Simulation summary

We ran HSE06 on cubic ordered PdIn0.5Ga0.5 [Fm-3m] (remark: doubtful: it includes the strain energy of another functional's geometry) and found that its heat of formation is -0.69 eV atom⁻¹.
When hexagonal Ga2 Ra1 [P6/mmm] is calculated with r²SCAN, the heat of formation is -0.46 eV atom⁻¹.
When orthorhombic ordered Mg0.75Zn0.25O [Pmm2] is calculated with HSE06 (remark: doubtful: it includes the strain energy of another functional's geometry), the heat of formation is -2.47 eV atom⁻¹.
When CaPtIn [Pnma] is calculated with r²SCAN, the heat of formation is -0.94 eV atom⁻¹.
We ran PBEsol on tetragonal Al4 In1 P4 Sb1 [I-4] and found that its heat of formation is -0.40 eV atom⁻¹.
We ran r²SCAN on Al3Ga3P2As4 [P3m1] and found that its heat of formation is -0.57 eV atom⁻¹.
When hexagonal Fe1 Nb2 V3 [P63/mmc] is calculated with r²SCAN, the heat of formation is -0.07 eV atom⁻¹.
We ran r2SCANh on rhombohedral Al7 As8 S8 Tl1 Zn8 [R3m] and found that its heat of formation is -0.77 eV atom⁻¹.
We ran r²SCAN on Mg2HfFeRh4 [P4/mmm] and found that its heat of formation is -0.66 eV atom⁻¹.
When monoclinic Ba4 Bi4 Cd1 Mg1 [Cm] is calculated with SevenNet-l3i5 (machine-learned potential), the heat of formation is -0.80 eV atom⁻¹.
We ran r2SCAN+rVV10 on triclinic C22H15Cl2O6P [P1] and found that its heat of formation is -0.28 eV atom⁻¹.
We ran PET-OMat-S (machine-learned potential) on tetragonal Al2 In1 P2 Sb1 [I-4m2] and found that its heat of formation is -0.30 eV atom⁻¹.
We ran PET-MAD-S 1.6 (machine-learned potential) on Li2MgPbS4 [I-4] and found that its heat of formation is -1.09 eV atom⁻¹.
We ran r²SCAN on Ca3Fe2Ge4 [C2/m] and found that its heat of formation is -0.45 eV atom⁻¹.
We ran r2SCAN+rVV10 on monoclinic Bi1 In1 Sn3 [P21/m] and found that its heat of formation is 0.11 eV atom⁻¹.
We ran r²SCAN on monoclinic Ca2 O6 Pd1 Zr1 [P21/c] and found that its heat of formation is -2.63 eV atom⁻¹.
When trigonal Fe5 Sn1 [P-3m1] is calculated with r²SCAN, the heat of formation is 0.05 eV atom⁻¹.
When monoclinic Cd1 Hg4 Se3 Te2 [Cm] is calculated with r²SCAN, the heat of formation is -0.30 eV atom⁻¹.
When BaPt2Au [R-3m] is calculated with r²SCAN, the heat of formation is -0.64 eV atom⁻¹.
When monoclinic Hf1 S5 Zn3 [Pm] is calculated with r2SCAN+rVV10, the heat of formation is -1.23 eV atom⁻¹.
We ran r2SCAN+rVV10 on monoclinic C14H8Cl2N2O2 [P21/c] and found that its heat of formation is -0.09 eV atom⁻¹.
We ran r²SCAN on orthorhombic Cu3 Ge2 Y1 [Cmcm] and found that its heat of formation is -0.44 eV atom⁻¹.
We ran r²SCAN on orthorhombic Ni1 Pt8 V2 [Immm] and found that its heat of formation is -0.34 eV atom⁻¹.
When hexagonal Hg1 Pa1 [P-6m2] is calculated with r²SCAN, the heat of formation is -0.01 eV atom⁻¹.